Computed values

When ZnIn2SiAs4 (I-4) is calculated with DFT-r2SCAN, the mean atomic volume is 25 Å3/atom.